First-principles data

[SG4] Al7P2As3Bi2 in R3m: volume of the unit cell (hexagonal axes, Z = 3) = 1015 Å³
[PET-MAD-S 1.6 (machine-learned potential)] Hf5Nb3C8 in #123: unit cell volume (16 atoms) = 192.0 Å³
[r2SCAN+D4] W3Se2S4 in #164: unit cell volume (18 atoms) = 342.9 Å³
[PBEsol] Co6HfGe4 in #187: volume of the conventional unit cell (11 atoms) = 137.3 Å³
[r2SCAN] Cu2HgO3 in #12: unit-cell volume = 284.9 Å³, number of atoms in the cell = 24
[PBEsol] Al5P3As2 in #44: unit cell volume = 427.4 Å³, number of formula units Z = 2, volume per atom = 21.37 Å³
[SevenNet-l3i5+D3(BJ) (machine-learned potential)] BaH2 in #225: volume of the unit cell = 251.0 Å³, number of atoms in the cell = 12
[PET-OMat-S+D3(BJ) (machine-learned potential)] beta-Si3N4 in #176: conventional cell volume (Z = 2) = 146.1 Å³, volume per atom = 10.44 Å³
[r2SCAN+D3(BJ)] Ta2VC2 in #166: unit-cell volume (hexagonal axes) = 176.1 Å³, number of formula units Z = 3
[r2SCAN+rVV10] K3As2F9 in #155: unit cell volume (hexagonal axes) = 781.6 Å³, number of atoms in the cell = 42
[r2SCAN] VPtGe in #11: volume of the conventional unit cell (6 atoms) = 86.89 Å³
[MACE-MPA-0 (machine-learned potential)] PdPt5GeSi5 in #25: volume of the unit cell (12 atoms) = 176.2 Å³
[PBE] La2Cd3Pb3 in #47: conventional cell volume = 228.4 Å³, number of formula units Z = 1
[MACE-MPA-0 (machine-learned potential)] NbSi2 in P6/mmm: cell volume (3 atoms) = 44.65 Å³
[r2SCAN+rVV10] InBr in #63: unit-cell volume = 248.8 Å³, number of formula units Z = 4, volume per atom = 31.10 Å³
[HSE06+D3] BiCuS2 in #62: unit cell volume (Z = 4) = 334.2 Å³, volume per atom = 20.89 Å³
[r2SCAN] Zr2V3W4Mo in #35: unit cell volume = 321.5 Å³, number of formula units Z = 2, volume per atom = 16.07 Å³
[r2SCAN+rVV10] SrBeSbH in P3m1: cell volume (Z = 1) = 75.68 Å³
[SevenNet-0 (machine-learned potential)] Ti3C2Si MAX phase: unit cell volume = 145.2 Å³, number of formula units Z = 2
[r2SCAN+rVV10] Ca2La3YTe6 in #12: unit-cell volume = 770.4 Å³, number of formula units Z = 2, volume per atom = 32.10 Å³
[PBE] BaBeS4 in #14: cell volume = 266.1 Å³, number of atoms in the cell = 12
[r2SCAN] YCu3P2 in #164: unit cell volume = 89.28 Å³, number of formula units Z = 1
[HSE06] Cu2InAlSe4 in #82: unit cell volume = 374.1 Å³, number of formula units Z = 2, volume per atom = 23.38 Å³
[r2SCAN+rVV10] IrSb2 in #14: volume of the conventional unit cell = 265.6 Å³, number of atoms in the cell = 12
[PBEsol] TiSb4 in #65: unit cell volume (Z = 2) = 258.8 Å³, volume per atom = 25.88 Å³
[r2SCAN+rVV10] GdAc2O4Br in #123: unit cell volume (Z = 1) = 159.8 Å³
[r2SCAN] CdMnS2 in Pna21: conventional cell volume = 373.1 Å³, number of formula units Z = 4
[r2SCAN] In4SeS in #6: unit-cell volume = 154.9 Å³, number of formula units Z = 1, volume per atom = 25.81 Å³
[r2SCAN] TiTc2 in #139: unit-cell volume = 87.72 Å³, number of formula units Z = 2
[r2SCAN+rVV10] In2GaSb3 in #115: unit cell volume (12 atoms) = 390.3 Å³
[PBEsol] BaIn2SnO6 in P4/mmm: unit-cell volume (10 atoms) = 142.3 Å³, volume per atom = 14.23 Å³
[r2SCAN] SrCa(O2)2 in #12: cell volume = 155.5 Å³, number of formula units Z = 2